Q: What does r2SCAN+U give for Li8Co5Fe3O16 (P2/m)?
A: The density is 4.72 g/cm³.

Q: What does r²SCAN give for Pd3GeSi2 (P21/c)?
A: The density is 8.14 g/cm³, the energy above competing phases is 30 meV/atom, the cohesive energy is 4.73 eV/atom and the states at Fermi level is 0.25 per eV per atom.

Task: estimate the HSE result for scheelite-type HoVO4.
Answer: density 6.68 g/cm³ and energy above competing phases 46 meV/atom

Task: estimate the r²SCAN result for AsN9 (P21/c).
Answer: density 2.26 g/cm³, energy above competing phases 698 meV/atom and cohesive energy 3.91 eV/atom

Task: estimate the r2SCAN+rVV10 result for Zn2In2S5 (R3m).
Answer: density 4.41 g/cm³, energy above competing phases 86 meV/atom and cohesive energy 3.45 eV/atom

Q: What does r²SCAN give for MnGeO4 (Pmn21)?
A: The density is 5.71 g/cm³, the energy above competing phases is 1 meV/atom and the cohesive energy is 4.96 eV/atom.

Task: estimate the r²SCAN result for Ga2OF4 (P-1).
Answer: density 5.13 g/cm³, energy above competing phases 35 meV/atom and cohesive energy 4.39 eV/atom

Task: estimate the r²SCAN result for Pt5Cd2AlSi7 (P3m1).
Answer: density 9.07 g/cm³, energy above competing phases 68 meV/atom, cohesive energy 4.93 eV/atom and states at Fermi level 0.33 per eV per atom

Task: estimate the r²SCAN result for Sr2CuNiCoFeN4 (P1).
Answer: density 5.32 g/cm³ and cohesive energy 4.28 eV/atom

Task: estimate the r²SCAN result for NbO2 (I41/a).
Answer: density 5.90 g/cm³, energy above competing phases -23 meV/atom and cohesive energy 6.83 eV/atom
Measurements on NbO2 (tetragonal, I41/a) find a density of 5.9 g/cm³ (theoretical density) and a cohesive energy of 6.9272 eV per atom (0 K).

Task: estimate the r²SCAN result for TiSi (Cmcm).
Answer: density 4.269 g/cm³, mean distance to the nearest neighbour 2.465 Å, lattice constant a 3.513 Å, lattice constant b 9.366 Å, lattice constant c 3.591 Å and mean distance from the Ti site to its 7 nearest neighbours 2.626 Å
Measurements on TiSi (Pnma) find a density of 4.21 g/cm³ (X-ray).

Task: estimate the r2SCAN+rVV10 result for Fe2ZrS7 (Pmn21).
Answer: density 4.22 g/cm³, energy above competing phases 123 meV/atom and cohesive energy 4.53 eV/atom